Computed values

We ran r²SCAN on triclinic GdLa3N4 (P1, No. 1) and found that its 300 K effective density of valence-band states N_V is 2.5e+19 per cm³, its energy offset ΔE to the next same-spin valence band is 0.03 eV and its energy offset to the valence-band maximum of the other spin channel is 0.02 eV.
When rhombohedral BiMg2O6Zr (R3, No. 146) is calculated with r²SCAN, the 300 K effective density of valence-band states N_V is 1.1e+21 per cm³, the energy offset ΔE to the next same-spin valence band is 1.54 eV and the energy offset to the valence-band maximum of the other spin channel is 1.36 eV.